Simulation summary

delafossite CuAlO2 (space group R-3m, No. 166), -2% biaxial strain in the (11-20) plane / mBJ / calculated smallest direct gap: 3.180 eV